Q: What does SevenNet-0 (machine-learned potential) give for Sn2TeO5 (space group P-421c)?
A: The unit cell volume is 1147 Å³ and the number of formula units Z is 8.

Q: What does DFT-LDA give for Ga2AlP2Sb (space group P3m1)?
A: The unit cell volume (Z = 1) is 135.3 Å³ and the volume per atom is 22.54 Å³.

Q: What does GGA-PBEsol give for Ge3SSe2Y6 (space group C2/m)?
A: The unit cell volume is 564.4 Å³ and the number of atoms in the cell is 24.

Task: estimate the HSE06+D3 result for C20H18O2N4 (space group C2/m).
Answer: unit cell volume (88 atoms) 875.6 Å³